Calculated properties

* Sc-Pt-Ga compound Sc4PtGa3 (space group Pmm2): r2SCAN plasma frequency ωp 3.06 eV, Fermi velocity vF (rms) 3.47 ×10⁵ m/s, ρλ 20.0 ×10⁻¹⁶ Ω m², lowest Drude plasma frequency 1.62 eV, maximum plasma frequency 4.56 eV, ρλ along the most favorable axis 9.85 ×10⁻¹⁶ Ω m²
* Ti-Pt compound TiPt8 (space group I4/mmm): r2SCAN plasma frequency ωp 5.81 eV, Fermi velocity vF (rms) 4.52 ×10⁵ m/s, ρλ 7.74 ×10⁻¹⁶ Ω m², lowest Drude plasma frequency 5.68 eV, maximum plasma frequency 6.07 eV, ρλ along the most favorable axis 7.27 ×10⁻¹⁶ Ω m²
* BaAu2Sb2 (space group P4/nmm): r2SCAN+rVV10 plasma frequency ωp 4.33 eV, Fermi velocity vF (rms) 6.82 ×10⁵ m/s, ρλ 19.4 ×10⁻¹⁶ Ω m², lowest Drude plasma frequency 2.68 eV, maximum plasma frequency 4.95 eV, ρλ along the most favorable axis 15.1 ×10⁻¹⁶ Ω m²
* Y-Mg-Ir-Cu compound Y3Mg3IrCu2 (space group P-62m): r2SCAN plasma frequency ωp 3.42 eV, Fermi velocity vF (rms) 3.27 ×10⁵ m/s, ρλ 15.3 ×10⁻¹⁶ Ω m², lowest Drude plasma frequency 2.70 eV, maximum plasma frequency 4.52 eV, ρλ along the most favorable axis 9.58 ×10⁻¹⁶ Ω m²
* Sr2Ru2Si2C (space group C2/m): r2SCAN plasma frequency ωp 3.45 eV, Fermi velocity vF (rms) 5.68 ×10⁵ m/s, ρλ 24.2 ×10⁻¹⁶ Ω m², lowest Drude plasma frequency 2.21 eV, maximum plasma frequency 4.37 eV, ρλ along the most favorable axis 15.6 ×10⁻¹⁶ Ω m²
* strontium tin germanide (Sr4Sn5Ge2) (space group P2/m): r2SCAN plasma frequency ωp 3.19 eV, Fermi velocity vF (rms) 5.24 ×10⁵ m/s, ρλ 26.9 ×10⁻¹⁶ Ω m², lowest Drude plasma frequency 3.00 eV, maximum plasma frequency 3.48 eV, ρλ along the most favorable axis 25.0 ×10⁻¹⁶ Ω m²
* calcium platinum antimonide (Ca5Pt2Sb) (space group I4/mcm): r2SCAN plasma frequency ωp 2.25 eV, Fermi velocity vF (rms) 3.09 ×10⁵ m/s, ρλ 32.3 ×10⁻¹⁶ Ω m², lowest Drude plasma frequency 1.76 eV, maximum plasma frequency 2.46 eV, ρλ along the most favorable axis 27.9 ×10⁻¹⁶ Ω m²
* Ag-In-Ga compound AgIn2Ga2 (space group Ibam): r2SCAN plasma frequency ωp 6.44 eV, Fermi velocity vF (rms) 9.77 ×10⁵ m/s, ρλ 12.2 ×10⁻¹⁶ Ω m², lowest Drude plasma frequency 5.48 eV, maximum plasma frequency 7.44 eV, ρλ along the most favorable axis 9.72 ×10⁻¹⁶ Ω m²
* Y-Ag-Ga compound Y3Ag4Ga4 (space group Immm): r2SCAN plasma frequency ωp 4.13 eV, Fermi velocity vF (rms) 5.58 ×10⁵ m/s, ρλ 17.1 ×10⁻¹⁶ Ω m², lowest Drude plasma frequency 2.62 eV, maximum plasma frequency 5.46 eV, ρλ along the most favorable axis 10.6 ×10⁻¹⁶ Ω m²
* Pd-Pt-In compound Pd2Pt8In (space group C2/m): r2SCAN plasma frequency ωp 3.60 eV, Fermi velocity vF (rms) 2.52 ×10⁵ m/s, ρλ 11.6 ×10⁻¹⁶ Ω m², lowest Drude plasma frequency 3.23 eV, maximum plasma frequency 3.83 eV, ρλ along the most favorable axis 10.3 ×10⁻¹⁶ Ω m²
* La-Ni-Ga compound LaNi3Ga (space group Imma): r2SCAN plasma frequency ωp 2.57 eV, Fermi velocity vF (rms) 2.82 ×10⁵ m/s, ρλ 23.3 ×10⁻¹⁶ Ω m², lowest Drude plasma frequency 2.35 eV, maximum plasma frequency 2.83 eV, ρλ along the most favorable axis 21.0 ×10⁻¹⁶ Ω m²
* titanium tungsten boride (Ti2WB6) (space group P6/mmm): r2SCAN plasma frequency ωp 6.15 eV, Fermi velocity vF (rms) 6.82 ×10⁵ m/s, ρλ 9.26 ×10⁻¹⁶ Ω m², lowest Drude plasma frequency 6.10 eV, maximum plasma frequency 6.17 eV, ρλ along the most favorable axis 9.11 ×10⁻¹⁶ Ω m²
* Sc5GaSb2 (space group I4/mcm): r2SCAN plasma frequency ωp 2.24 eV, Fermi velocity vF (rms) 2.73 ×10⁵ m/s, ρλ 28.9 ×10⁻¹⁶ Ω m², lowest Drude plasma frequency 1.56 eV, maximum plasma frequency 3.20 eV, ρλ along the most favorable axis 15.1 ×10⁻¹⁶ Ω m²
* Sc5HfGa3 (space group P63/mcm): r2SCAN plasma frequency ωp 2.43 eV, Fermi velocity vF (rms) 2.44 ×10⁵ m/s, ρλ 22.1 ×10⁻¹⁶ Ω m², lowest Drude plasma frequency 1.88 eV, maximum plasma frequency 3.26 eV, ρλ along the most favorable axis 12.4 ×10⁻¹⁶ Ω m²
* MnPtGe (space group P-6m2): r2SCAN plasma frequency ωp 5.53 eV, Fermi velocity vF (rms) 7.30 ×10⁵ m/s, ρλ 12.9 ×10⁻¹⁶ Ω m², lowest Drude plasma frequency 5.52 eV, maximum plasma frequency 5.54 eV, ρλ along the most favorable axis 12.0 ×10⁻¹⁶ Ω m²
* barium gold silicide (Ba2AuSi3) (space group Fddd): r2SCAN plasma frequency ωp 0.73 eV, Fermi velocity vF (rms) 1.94 ×10⁵ m/s, ρλ 199 ×10⁻¹⁶ Ω m², lowest Drude plasma frequency 0.63 eV, maximum plasma frequency 0.79 eV, ρλ along the most favorable axis 169 ×10⁻¹⁶ Ω m²
* vanadium iridium silicide (V12IrSi3) (space group Pmmm): r2SCAN plasma frequency ωp 2.30 eV, Fermi velocity vF (rms) 1.65 ×10⁵ m/s, ρλ 17.2 ×10⁻¹⁶ Ω m², lowest Drude plasma frequency 2.27 eV, maximum plasma frequency 2.34 eV, ρλ along the most favorable axis 15.8 ×10⁻¹⁶ Ω m²
* BaIr2Si2 (space group I4/mmm): r2SCAN plasma frequency ωp 3.37 eV, Fermi velocity vF (rms) 6.63 ×10⁵ m/s, ρλ 29.6 ×10⁻¹⁶ Ω m², lowest Drude plasma frequency 2.88 eV, maximum plasma frequency 4.18 eV, ρλ along the most favorable axis 22.1 ×10⁻¹⁶ Ω m²
* Nb2WMo2 (space group Cmcm): r2SCAN plasma frequency ωp 7.00 eV, Fermi velocity vF (rms) 7.76 ×10⁵ m/s, ρλ 8.32 ×10⁻¹⁶ Ω m², lowest Drude plasma frequency 5.73 eV, maximum plasma frequency 7.59 eV, ρλ along the most favorable axis 7.15 ×10⁻¹⁶ Ω m²
* Y-Mg-Au compound YMg5Au2 (space group Immm): r2SCAN plasma frequency ωp 5.63 eV, Fermi velocity vF (rms) 7.49 ×10⁵ m/s, ρλ 12.1 ×10⁻¹⁶ Ω m², lowest Drude plasma frequency 5.49 eV, maximum plasma frequency 5.86 eV, ρλ along the most favorable axis 11.4 ×10⁻¹⁶ Ω m²
* barium cerium zinc silicide (BaCeZn2Si2) (space group P-3m1): r2SCAN plasma frequency ωp 1.85 eV, Fermi velocity vF (rms) 2.16 ×10⁵ m/s, ρλ 34.8 ×10⁻¹⁶ Ω m², lowest Drude plasma frequency 0.97 eV, maximum plasma frequency 2.15 eV, ρλ along the most favorable axis 26.6 ×10⁻¹⁶ Ω m²
* niobium vanadium oxide (Nb3VO8) (space group Cm): r2SCAN+U plasma frequency ωp 1.80 eV, Fermi velocity vF (rms) 3.34 ×10⁵ m/s, ρλ 57.2 ×10⁻¹⁶ Ω m², lowest Drude plasma frequency 0.38 eV, maximum plasma frequency 2.72 eV, ρλ along the most favorable axis 25.7 ×10⁻¹⁶ Ω m²
* Fe-Co compound FeCo6 (space group I4/mmm): r2SCAN plasma frequency ωp 7.40 eV, Fermi velocity vF (rms) 5.34 ×10⁵ m/s, ρλ 6.46 ×10⁻¹⁶ Ω m², lowest Drude plasma frequency 7.28 eV, maximum plasma frequency 7.46 eV, ρλ along the most favorable axis 5.86 ×10⁻¹⁶ Ω m²
* Y-Ti-Ir compound YTi4Ir5 (space group P4/mmm): r2SCAN plasma frequency ωp 3.67 eV, Fermi velocity vF (rms) 3.21 ×10⁵ m/s, ρλ 12.6 ×10⁻¹⁶ Ω m², lowest Drude plasma frequency 1.56 eV, maximum plasma frequency 4.36 eV, ρλ along the most favorable axis 8.97 ×10⁻¹⁶ Ω m²